ZnTe0.1875Se0.8125/Ge0.9375Si0.0625 interface, coherently strained to (110)-oriented GaAs by HSE06+SOC → hole barrier from the first layer into the second -1.117 eV, theoretical first layer's gap 2.020 eV, theoretical second layer's gap 0.736 eV
Ga0.5625Al0.4375N/Al0.9375In0.0625N interface, coherently strained to (0001)-oriented AlN by HSE06+SOC (remark: this method failed a lab check: barrier for holes) → hole barrier from the first layer into the second 0.278 eV